Crystal & Space group & Functional & Volume of the conventional unit cell [Å³] & Number of atoms in the cell & Volume per atom [Å³] \\
\hline
As8 Cs4 Fe3 Mn5 & C222, orthorhombic & r2SCAN & 1030 & 40 & 25.75 \\